DFT results

Q: What does DFT (r2SCAN) give for In3PtZr12 (P4/mmm)?
A: The unit cell volume (16 atoms) is 348.0 Å³ and the volume per atom is 21.75 Å³.

Task: estimate the DFT (r2SCAN) result for NpLi2Ge2 (I4/mmm).
Answer: unit cell volume (Z = 2) 190.4 Å³ and volume per atom 19.04 Å³